Na3CuSnSe4 in P21/c by r2SCAN+rVV10 → distance to the next valence band 0.00 eV
V4GeC2As in P-6m2 by r²SCAN → states at the Fermi level per eV per atom of its element (V 3d) 1.18, states at the Fermi level per eV per atom of its element (Ge 4s) 0.040, states at the Fermi level per eV per atom of its element (Ge 4p) 0.26, states at the Fermi level per eV per atom of its element (C 2p) 0.081, states at the Fermi level per eV per atom of its element (As 4s) 0.025, states at the Fermi level per eV per atom of its element (As 4p) 0.18
NaBaLaCl6 in P-31c by r2SCAN+rVV10 → field gradient Vzz (Cl) 2.59 ×10²¹ V/m², field gradient's asymmetry (Cl) 0.95, quadrupole coupling size (Cl) 5.11 MHz, highest NQR line (Cl) 2.92 MHz
Sc5AgGa4 in P4/mmm by r²SCAN → colour CIELAB (L*) 80, colour CIELAB (a*) -1, colour CIELAB (b*) 2, colour CIELAB (C*) 2
Sc6PdGa2 in Immm by r²SCAN → volume 20.9 Å³/atom
CuCd2GaSe4 in I-42m by HSE06 with spin-orbit coupling where it matters, at 300 K → density-of-states mass of the holes in HSE06 1.23 mₑ
Cu2HfTe2S in C2/m, Hf on the Cu site (Hf(Cu)), on the 4i (0.05, 0, 0.14) site by r2SCAN with HSE06 band edges (remark: further charges may be stable) → unpaired electrons (charge +2) 1
YNiAl3 in Pnma by r²SCAN → mean Bader basin volume (Y) 16.7 Å³, mean Bader basin volume (Ni) 28.2 Å³, mean Bader basin volume (Al) 13.9 Å³
Sc6PS2 in C2/m by r²SCAN → volume 21.2 Å³/atom
Yb2Cd(BO3)2 in C2/m by r²SCAN → field gradient Vzz (Cd) -8.55 ×10²¹ V/m², field gradient's asymmetry (Cd) 0.65, field gradient Vzz (B) 2.64 ×10²¹ V/m², field gradient's asymmetry (B) 0.14, quadrupole coupling size (B) 2.59 MHz, highest NQR line (B) 1.30 MHz
Ti2Nb3Sn2 in C2/m by r²SCAN → colour CIELAB (L*) 78, colour CIELAB (a*) 1, colour CIELAB (b*) 2, colour CIELAB (C*) 3
Be2CdZnTe4 in P3m1 by GAM (remark: doubtful) → mean electronic relative permittivity 8.006, long-wavelength refractive index (mean over directions) 2.829
BaZrO3 (barium zirconium oxide) in Imma, electrons in the conduction band by r2SCAN+SOC → Seebeck coefficient at 300 K (doping 1e+18 per cm³) -523 μV/K, Seebeck coefficient at 300 K (doping 1e+19 per cm³) -328 μV/K, Seebeck coefficient at 300 K (doping 1e+20 per cm³) -157 μV/K, Seebeck coefficient at 300 K (doping 1e+21 per cm³) -51 μV/K
tetragonal ZnGeAs2(100) on TiO2(112) (I41/amd) by r2SCAN+rVV10 → work of separation 0.53 J/m², shortest distance across 2.01 Å, interface dipole -0.77 eV
LiHgAs in Fddd by r2SCAN shifted to the HSE06 gap → refractive index at 589 nm (along a) 3.64, refractive index at 589 nm (along b) 3.80, refractive index at 589 nm (along c) 3.82
LaIn3Bi2 in C2/c by r2SCAN+rVV10 → unscreened plasma energy of free electrons 3.54 eV, least unscreened plasma energy over polarisations 3.33 eV, lowest plasmon 11.84 eV, plasmonic quality −ε1/ε2 at 633 nm 0.61, sunlight absorbed by an opaque piece 29 %, daylight through a 10 nm film 18 %